Calculated properties

Crystal  Functional  Remark  High-frequency dielectric constant ε<sub>∞</sub>  Static relative permittivity
(SnO<sub>2</sub>)<sub>0.765</sub>(In<sub>2</sub>O<sub>3</sub>)<sub>0.13</sub>(Ga<sub>2</sub>O<sub>3</sub>)<sub>0.105</sub> glass  r2SCAN+rVV10  a learned potential made the glass  4.29  15.3
60.6SiO<sub>2</sub>·18.7B<sub>2</sub>O<sub>3</sub>·10.3Al<sub>2</sub>O<sub>3</sub>·10.3GeO<sub>2</sub> glass  r2SCAN+rVV10  a learned potential made the glass  2.23  4.38